Y3ZnS2 [Cmcm], spin-orbit: if heavy; r²SCAN; Allen–Dynes logarithmic average frequency 12.4 meV; r2SCAN London penetration depth λL in the clean limit, including any SOC correction 68 nm; r2SCAN superconducting coherence length in the clean limit, including any spin-orbit correction 274 nm; relative spread of the superconducting gap over the Fermi surface (r2SCAN, with any SOC correction) 52 %; λ⟨ω²⟩ (r2SCAN, with any SOC correction) 138 meV²
YZr2N3 [P-3m1, trigonal], spin-orbit: if heavy; r²SCAN; Allen–Dynes logarithmic average frequency 32.2 meV; r2SCAN London penetration depth λL in the clean limit, including any SOC correction 41 nm; r2SCAN superconducting coherence length in the clean limit, including any spin-orbit correction 113 nm; relative spread of the superconducting gap over the Fermi surface (r2SCAN, with any SOC correction) 46 %; λ⟨ω²⟩ (r2SCAN, with any SOC correction) 1007 meV²